Computed values

| Formula | Space group | Theory | ρλ figure of merit along the worst transport axis [×10⁻¹⁶ Ω m²] |
|---|---|---|---|
| trigonal Nb10 Sn7 | P-31m | r2SCAN | 21.6 |
| monoclinic Ge1 O1 S1 Y3 | P21/m | r2SCAN | 58.9 |